r2SCAN+rVV10 gives monoclinic BiVO4(010) with an orthorhombic perovskite CaMnO3(010) overlayer, lattice match 2 a W_sep of 1.85 J/m^2, a shortest nearest-neighbour distance across the interface of 1.94 Å and an interface dipole of 0.198 eV.

r²SCAN gives MgSc6Si2S14 (space group P3, no. 143) a V/N of 19 Å3/atom.

r2SCAN+U predicts that CaLaBiFeO6 (space group Pc, no. 7) has a Ca a-axis RMS displacement at 298 K of 0.090 Å, a u_rms(Ca) along b at 298 K of 0.085 Å, an rms displacement of Ca along c at 298 K of 0.099 Å, a La a-axis RMS displacement at 298 K of 0.082 Å, a u_rms(La) along b at 298 K of 0.079 Å and an rms displacement of La along c at 298 K of 0.083 Å.

r2SCAN+U gives CrHfTaO6 (space group P42nm, no. 102) (T/K = 300) a median free path of the heat carriers of 70 nm, a κ-weighted median phonon speed of 3.2 km s⁻¹ and a median phonon scattering time for heat-carrying modes of 18 ps.

HSE06 with r2SCAN's spin-orbit shift predicts that BiOI on MoS2 has a calculated bandgap of the bottom layer of 2.07 eV and a calculated bandgap of the top layer of 2.01 eV.

r²SCAN gives BaDy2CuO5 (space group Pnma) (at 600 K) a κ_ph ∥ a of 2.3 W m⁻¹ K⁻¹, a lattice contribution to the b-axis thermal conductivity of 2.6 W m⁻¹ K⁻¹ and a lattice thermal conductivity along the c axis of 2.0 W m⁻¹ K⁻¹.

r2SCAN+rVV10 with HSE06 band edges predicts that F at the S position (F_{S}) in Ag2CdSnSe2S2 (space group Fmm2, no. 42) (growth conditions most conducive to defect formation) has a formation energy (charge +1, Fermi level at VBM) of 0.73 eV and a formation energy (charge -1, Fermi level at VBM) of 2.13 eV.

r²SCAN predicts that Pb4Se5S3 (space group Cm, no. 8) has a ΔH_f of -0.1 eV per atom.

r²SCAN predicts that the (0001) surface of NiCuGe (space group P63/mmc) (no spin) has a surface energy γ of 0.9 J/m^2.

r2SCAN+U gives BaLa2Cr2TiO9 (space group Cmmm, no. 65) a Pugh's ductility index (B/G) of 1.65, a compressional wave velocity of 7.27 km s⁻¹, a shear-wave speed c_s of 4.21 km s⁻¹, a Debye sound velocity v_D of 4.67 km s⁻¹, a Debye temperature (Θ_D) of 607 K and a minimum lattice thermal conductivity of 1.7 W m⁻¹ K⁻¹.

r2SCAN+rVV10 gives Tl2TeO2F4 (space group C2/m, no. 12) a V/N of 16 Å3/atom.

HSE06 predicts that electrons in the conduction band of rock-salt HoBi has a Seebeck coefficient S at T = 600 K and doping concentration 1e+18 cm⁻³ of -10 μV/K, a Seebeck coefficient S at T = 600 K and doping concentration 1e+19 cm⁻³ of -10 μV/K, a Seebeck coefficient S at T = 600 K and doping concentration 1e+20 cm⁻³ of -11 μV/K and a Seebeck coefficient S at T = 600 K and doping concentration 1e+21 cm⁻³ of -17 μV/K.

r²SCAN gives ZnBeS2 (space group P3m1, no. 156) an rms displacement of Zn along c at 298 K of 0.089 Å, a Zn RMS displacement ⊥ c at 298 K of 0.096 Å, an rms displacement of Be along c at 298 K of 0.091 Å, a Be RMS displacement ⊥ c at 298 K of 0.096 Å, an rms displacement of S along c at 298 K of 0.077 Å and a S RMS displacement ⊥ c at 298 K of 0.082 Å.

SCAN gives YAuC2 (space group Amm2, no. 38) (constrained to the YRhC2 lattice) a calculated VBM–CBM gap of 0.0 eV.

r²SCAN predicts that BaZrP2O8 (space group P-3m1, no. 164) has a frequency of the lowest Γ-point optical mode (negative values denote imaginary frequencies) of -60.48 cm^-1.

r²SCAN predicts that L12 MnPt3 (space group Pm-3m, no. 221) has an upper limit of the phonon spectrum of 217 cm^-1, an average phonon frequency of 140 cm^-1, a Debye temperature θ_D from the average phonon frequency of 268 K, a widest phononic band gap of 0 cm^-1, a zero-point vibrational energy of 26.0 meV per atom and a constant-volume specific heat (Cv, 298 K) of 0.149 J/(g K).